{"compound": "AgTeO4", "space_group": "P21/c", "method": "HSE06", "calculated direct band gap [eV]": 1.65, "calculated band gap with SOC [eV]": 1.55}
{"compound": "Y2S3", "space_group": "R-3c", "method": "HSE06", "calculated band-gap energy [eV]": 3.4, "experiment": "Y2S3 (monoclinic, P21/m): band gap = 2.58 eV"}